Calculated properties

With r2SCAN, we obtain for CaCu4Si2 (Cmmm, no. 65) a unit cell volume (Z = 2) of 206.9 Å³ and a volume per atom of 14.78 Å³. With BLYP, we obtain for NaAgCaSnS4 (I-4, no. 82) a unit cell volume (Z = 2) of 474.3 Å³ and a volume per atom of 29.64 Å³. Calculations on Ir3Ru (Pm-3m, no. 221) with HSE06 yield a unit cell volume of 55.16 Å³, a number of atoms in the cell of 4 and a volume per atom of 13.79 Å³. Calculations on spinel Sn3N4 with LDA yield a unit cell volume (Z = 8) of 745.2 Å³. With r2SCAN, we obtain for Mn3Ni4Zn (R-3m, no. 166) a unit cell volume (hexagonal axes) of 292.6 Å³ and a number of atoms in the cell of 24. With SevenNet-l3i5 (machine-learned potential), we obtain for ZrTi5Sn2 (I4/mmm, no. 139) a unit cell volume of 302.1 Å³ and a number of formula units Z of 2. With r2SCAN, we obtain for K2Li2SiO4 (P-1) a unit cell volume of 236.0 Å³, a number of formula units Z of 2 and a volume per atom of 13.11 Å³. Calculations on LiCoO2 (Fd-3m, no. 227) with r2SCAN yield a unit cell volume (64 atoms) of 506.2 Å³. Calculations on ScB7N8 (Imm2, no. 44) with PBE+D3(BJ) yield a unit cell volume of 308.4 Å³ and a number of atoms in the cell of 32. Calculations on KNa2Cl3 (Immm, no. 71) with PBEsol yield a unit cell volume (Z = 2) of 298.9 Å³. With PBEsol, we obtain for LaRhSi2 (Cmcm) a unit cell volume of 301.0 Å³ and a number of atoms in the cell of 16. Calculations on orthorhombic BaTiO3 with MACE-MPA-0 (machine-learned potential) yield a unit cell volume (10 atoms) of 134.9 Å³ and a volume per atom of 13.49 Å³. With r2SCAN, we obtain for AcPd2Ga2 (I4/mmm, no. 139) a unit cell volume of 207.6 Å³ and a number of atoms in the cell of 10. Calculations on LaZnSi (I41md) with PBE yield a unit cell volume of 270.6 Å³ and a number of formula units Z of 4. With r2SCAN, we obtain for Zr5Ga3 (P63/mcm, no. 193) a unit cell volume (16 atoms) of 327.2 Å³ and a volume per atom of 20.45 Å³. With PBEsol, we obtain for Co2NiGa3 (P4/mmm) a unit cell volume (6 atoms) of 70.53 Å³. Calculations on Si2CGe (Pmm2, no. 25) with PBE yield a unit cell volume (4 atoms) of 63.24 Å³ and a volume per atom of 15.81 Å³. With r2SCAN, we obtain for Ca2CuSi3 (P6/mmm, no. 191) a unit cell volume of 242.5 Å³ and a number of atoms in the cell of 12. With rVV10, we obtain for SeIBr (P1, no. 1) a unit cell volume of 219.6 Å³, a number of formula units Z of 2 and a volume per atom of 36.60 Å³. Calculations on K2ThWO6 (Fm-3m) with r2SCAN yield a unit cell volume of 604.8 Å³, a number of atoms in the cell of 40 and a volume per atom of 15.12 Å³. Calculations on LaPb2NbO6 (P4/mmm, no. 123) with PBEsol yield a unit cell volume of 159.6 Å³ and a number of atoms in the cell of 10. Calculations on HfTa3Si2 (Fmm2, no. 42) with PBEsol yield a unit cell volume of 391.2 Å³, a number of atoms in the cell of 24 and a volume per atom of 16.30 Å³. Calculations on TaW2S4Se2 (P3m1, no. 156) with rev-vdW-DF2 yield a unit cell volume of 178.3 Å³, a number of atoms in the cell of 9 and a volume per atom of 19.81 Å³. With PET-OMat-S (machine-learned potential), we obtain for Ir7Sb (Fm-3m, no. 225) a unit cell volume of 484.4 Å³ and a number of atoms in the cell of 32.